Simulation summary

Ta₂PdSi₂ [P4/mbm, No. 127] | SevenNet-l3i5 (machine-learned potential) | volume of the unit cell 152.4 Å³ | number of atoms in the cell 10
RbLiZnBr₄ [I-4, No. 82] | DFT-r2SCAN | volume of the unit cell 512.4 Å³ | number of formula units Z 2 | volume per atom 36.60 Å³
RaSnCl₃F₃ [P1, No. 1] | DFT-r2SCAN | volume of the unit cell 196.2 Å³ | number of formula units Z 1
HgSe [I-43m, No. 217] | PET-MAD-S 1.6 (machine-learned potential) | volume of the unit cell 604.8 Å³ | number of formula units Z 8
Ag₄HgGe₂S₇ [Cc, No. 9] | DFT-r2SCAN | volume of the unit cell (56 atoms) 1270 Å³ | volume per atom 22.68 Å³
Ba₂Sc₂P₂N [I4/mmm, No. 139] | SevenNet-l3i5 (machine-learned potential) | volume of the unit cell (14 atoms) 373.5 Å³
CrMo₃Ru₂ [R-3m, No. 166] | DFT-HSE06 | volume of the unit cell (hexagonal axes, 18 atoms) 258.4 Å³
ScHf3N4 [Pm-3m] | DFT-r2SCAN | volume of the unit cell (Z = 1) 91.92 Å³
Ra₂CdGe₂O₇ [P-42₁m, No. 113] | DFT-r2SCAN | volume of the unit cell (24 atoms) 434.4 Å³ | volume per atom 18.10 Å³
HfCu₃SeS₃ [R3m, No. 160] | DFT-r2SCAN | volume of the unit cell (hexagonal axes) 519.0 Å³ | number of atoms in the cell 24 | volume per atom 21.63 Å³
wurtzite GaAs [P63mc] | r2SCAN+D3(BJ)-ATM | volume of the unit cell 89.94 Å³ | number of atoms in the cell 4
BaFe₂N₂ [Ibam, No. 72] | DFT-r2SCAN | volume of the unit cell (20 atoms) 357.0 Å³ | volume per atom 17.85 Å³
CsRbH₄P₂O₈ [Pm, No. 6] | AM05 | volume of the unit cell 224.6 Å³ | number of formula units Z 1 | volume per atom 14.04 Å³
Y₂Rh₄AlGa₃ [Amm2, No. 38] | DFT-r2SCAN | volume of the unit cell (20 atoms) 353.2 Å³
NbSn3S2Se6 [P3m1] | PBE+D3(BJ) | volume of the unit cell 284.2 Å³ | number of formula units Z 1 | volume per atom 23.68 Å³
NiZnTe [P4/nmm] | DFT-HSE06 | volume of the unit cell (6 atoms) 104.1 Å³ | volume per atom 17.35 Å³
CaYAuAg [F-43m, No. 216] | DFT-PBEsol | volume of the unit cell 362.4 Å³ | number of formula units Z 4
W₂IrPt [Pmm2, No. 25] | PET-MAD-S 1.6 (machine-learned potential) | volume of the unit cell 60.35 Å³ | number of formula units Z 1
BeHg₂ZnS₄ [P3m1, No. 156] | PET-OMAD-S (machine-learned potential) | volume of the unit cell (8 atoms) 165.7 Å³
Cs2LiSbI6 [Fm-3m] | SevenNet-0 (machine-learned potential) | volume of the unit cell 1792 Å³ | number of atoms in the cell 40 | volume per atom 44.80 Å³
Co₂₁PdAl₁₇Te₂ [R3m, No. 160] | DFT-r2SCAN | volume of the unit cell (hexagonal axes) 1494 Å³ | number of atoms in the cell 123
CsZn₄P₂As [P4/mmm, No. 123] | DFT-r2SCAN | volume of the unit cell 177.0 Å³ | number of formula units Z 1
antiperovskite Ca₃AuN | DFT-r2SCAN | volume of the unit cell (5 atoms) 110.8 Å³
Cd₂Zn₄STe₅ [Cm, No. 8] | DFT-PBEsol | volume of the unit cell 680.4 Å³ | number of atoms in the cell 24
Ga₂NP [P-6m2, No. 187] | PBE+D3(BJ) | volume of the unit cell (Z = 1) 78.52 Å³
SrGe₇N₁₀ [Pc, No. 7] | DFT-r2SCAN | volume of the unit cell (Z = 2) 501.5 Å³
TbMnO₃ [Pnma, No. 62] | DFT-PBE | volume of the unit cell 232.0 Å³ | number of formula units Z 4
Ba2Sr2ZnCd [Amm2] | vdW-DF3-opt1 | volume of the unit cell 468.4 Å³ | number of formula units Z 2
ZrNbSb [Fmmm, No. 69] | r2SCAN+SOC | volume of the unit cell 508.8 Å³ | number of formula units Z 8
ilmenite-type ZnTiO₃ [R-3, No. 148] | SOGGA | volume of the unit cell (hexagonal axes, 30 atoms) 306.1 Å³
NaAlBr₄ [I-42m, No. 121] | r2SCAN+rVV10 | volume of the unit cell 383.3 Å³ | number of formula units Z 2
Fe₃Co₄Sn₂ [P-3m1, No. 164] | DFT-HSE06 | volume of the unit cell 122.7 Å³ | number of atoms in the cell 9